Co2Ag2Cu3 (I4mm)
functional: PBEsol
volume of the conventional unit cell: 177.6 Å³
number of formula units Z: 2

CuMgP (P4/nmm, #129)
functional: OFR2
volume of the conventional unit cell (6 atoms): 88.57 Å³

Ni3Tm2B6 (Cmmm, #65)
functional: PBE
volume of the conventional unit cell: 226.6 Å³
number of formula units Z: 2

2H-TaSe2 (P63/mmc)
functional: rev-vdW-DF2
volume of the conventional unit cell (Z = 2): 135.2 Å³

Lu3Hf3TaO13 (R3)
functional: r2SCANh
volume of the conventional unit cell (hexagonal axes, Z = 3): 696.6 Å³

Sr2SiO4 (Fddd)
functional: LDA
volume of the conventional unit cell (Z = 8): 813.8 Å³

Be4K4AsP3 (Imm2, #44)
functional: HSE12
volume of the conventional unit cell (24 atoms): 508.4 Å³

Rb4ZnCdGeSn (Cm, #8)
functional: MACE-MPA-0 (machine-learned potential)
volume of the conventional unit cell: 629.4 Å³
number of formula units Z: 2